Within r²SCAN+U, CsCoPuCl6 (C2) is found to have a net spin moment of 0.22 Bohr magnetons per atom.